Calculated properties

[PET-OMat-S (machine-learned potential)] Ti4IrZn (P4/mmm): volume of the conventional unit cell (Z = 1) = 95.59 Å³